D019 MoCo3 [P63/mmc], Ir substituting for Mo, 1 in 6 by AM05 => DOS near E_F (about ±0.4 eV) 1.133 states/eV per atom, spin polarization near the Fermi level 0.04 %, total spin moment m_s of the cell 8.174 μ_B, largest local spin magnetic moment μ_spin 0.562 μ_B